First-principles data

| compound | symmetry | functional | n-type carrier mobility at 600 K computed with AMSET [cm²/Vs] | peak n-type thermoelectric power factor S²σ at 600 K from AMSET [μW/(cm K²)] | Seebeck coefficient calculated with AMSET at 600 K and an electron concentration of 10¹⁹ cm⁻³ [μV K⁻¹] | maximum n-type thermoelectric figure of merit at 600 K for an assumed κ$_L$ | AMSET electron mobility along the second-best axis at 600 K [cm²/Vs] | Fröhlich scattering rate for electrons in the pristine material at 600 K [per ps] |
|---|---|---|---|---|---|---|---|---|
| Ag$_3$Cu$_8$AuO$_6$ | C2/m | AMSET without the carriers' screening of phonons (r2SCAN's bands fitted to HSE06's, with spin-orbit coupling) | 8 | 6.7 | -427 | 0.33 | 6 | 143.9 |